DFT results

We ran r2SCAN with HSE06 band edges on the point defect Sc_{Mg} in MgCN2 (R-3m) (remark: further charges may be stable) and found that its transition level ε(1+/1-) measured from the VBM is 3.75 eV, its transition level ε(1+/1-) measured down from the CBM is 1.34 eV, its transition level ε(1-/2-) measured from the VBM is 4.78 eV and its transition level ε(1-/2-) measured down from the CBM is 0.30 eV. We ran DD-RSH-CAM on the point defect V_{O} in TaBa3NaO6 (R-3c) (remark: further charges may be stable) and found that its transition level ε(2+/1+) measured from the VBM is 4.03 eV, its transition level ε(2+/1+) measured down from the CBM is 2.31 eV, its transition level ε(1+/0) measured from the VBM is 5.13 eV and its transition level ε(1+/0) measured down from the CBM is 1.21 eV. We ran HSE06 on the point defect N_{Se} in rock salt PbSe and found that its transition level ε(0/1-) measured from the VBM is 0.00 eV and its transition level ε(0/1-) measured down from the CBM is 0.72 eV. When the (O_{F}–F_{i}) defect complex in fluorite CaF2 is calculated with HSE06 (remark: O_F–F_i(+2) has rearranged away from the named sites; O_F–F_i(+1) has rearranged away from the named sites), the transition level ε(2+/1+) measured from the VBM is 0.62 eV and the transition level ε(2+/1+) measured down from the CBM is 8.83 eV. When La on Nb's site in Ca2LaNbO6 (R3) is calculated with HSE06 (remark: further charges may be stable), the transition level ε(1-/2-) measured from the VBM is 0.98 eV and the transition level ε(1-/2-) measured down from the CBM is 4.34 eV. When the (Ge_{La}–V_{O}) defect complex in hexagonal La2O3 (P-3m1) is calculated with HSE06, the transition level ε(3+/1+) measured from the VBM is 2.87 eV, the transition level ε(3+/1+) measured down from the CBM is 2.43 eV, the transition level ε(1+/1-) measured from the VBM is 4.08 eV, the transition level ε(1+/1-) measured down from the CBM is 1.22 eV, the transition level ε(1-/3-) measured from the VBM is 4.29 eV and the transition level ε(1-/3-) measured down from the CBM is 1.01 eV. When the point defect Mn_{In} in In2S3 (R-3c) is calculated with HSE06, the transition level ε(1+/0) measured from the VBM is 0.45 eV, the transition level ε(1+/0) measured down from the CBM is 0.94 eV, the transition level ε(0/1-) measured from the VBM is 0.69 eV and the transition level ε(0/1-) measured down from the CBM is 0.71 eV. We ran r2SCAN with HSE06 band edges on interstitial Al in MgAl2O4 (Cmcm) (remark: further charges may be stable) and found that its transition level ε(3+/1+) measured from the VBM is 5.00 eV and its transition level ε(3+/1+) measured down from the CBM is 2.12 eV. When the point defect V_{Zn} in ordered Hg0.5Zn0.5S (P-4m2) is calculated with HSE06 (remark: further charges may be stable), the transition level ε(4+/2+) measured from the VBM is 0.31 eV, the transition level ε(4+/2+) measured down from the CBM is 1.23 eV, the transition level ε(2+/2-) measured from the VBM is 0.69 eV and the transition level ε(2+/2-) measured down from the CBM is 0.84 eV. When the point defect N_{i} in Ti2Sr5N6 (C2/c) is calculated with HSE06, the transition level ε(1+/0) measured from the VBM is 0.62 eV, the transition level ε(1+/0) measured down from the CBM is 1.97 eV, the transition level ε(0/1-) measured from the VBM is 1.67 eV, the transition level ε(0/1-) measured down from the CBM is 0.92 eV, the transition level ε(1-/3-) measured from the VBM is 2.36 eV and the transition level ε(1-/3-) measured down from the CBM is 0.23 eV. We ran r2SCAN on the point defect Ga_{Zr} in melt-quenched amorphous O-Zr (33.3 at.% Zr, balance O) (mean over sites) (remark: the same calculation in HSE06 failed its lab check; a learned potential made the glass) and found that its transition level ε(0/1-) measured from the VBM is 0.31 eV, its transition level ε(1-/2-) measured from the VBM is 3.92 eV, its transition level ε(2-/3-) measured from the VBM is 3.56 eV and its transition level ε(1-/3-) measured from the VBM is 3.74 eV. When the point defect O_{i} in ordered Hf0.5Zr0.5O2 (Pc) (an ordered alloy) is calculated with HSE06, the transition level ε(0/2-) measured from the VBM is 2.31 eV and the transition level ε(0/2-) measured down from the CBM is 3.27 eV. We ran r2SCAN with HSE06 band edges on the point defect Ga_{i} in wurtzite GaN (remark: further charges may be stable) and found that its transition level ε(3+/2+) measured from the VBM is 1.86 eV, its transition level ε(3+/2+) measured down from the CBM is 1.34 eV, its transition level ε(2+/1+) measured from the VBM is 2.30 eV, its transition level ε(2+/1+) measured down from the CBM is 0.90 eV, its transition level ε(1+/0) measured from the VBM is 3.17 eV and its transition level ε(1+/0) measured down from the CBM is 0.03 eV. When In on Cd's site in HgCdTe2 (Pmn21) is calculated with r2SCAN+rVV10 with HSE06 band edges, the transition level ε(1+/0) measured from the VBM is 0.71 eV and the transition level ε(1+/0) measured down from the CBM is 0.00 eV. When the point defect Te_{i} in Cu2SiTe3 (Cc) is calculated with DD-RSH-CAM (remark: further charges may be stable), the transition level ε(0/2-) measured from the VBM is 0.79 eV and the transition level ε(0/2-) measured down from the CBM is 0.15 eV. When Sn on In's site next to a vacancy of In in zinc-blende InP (F-43m) is calculated with r2SCAN (remark: Sn_In–v_In(+1) can rearrange into a lower defect; Sn_In–v_In(0) can rearrange into a lower defect; Sn_In–v_In can rearrange into a lower defect), the transition level ε(1+/0) measured from the VBM is -0.08 eV.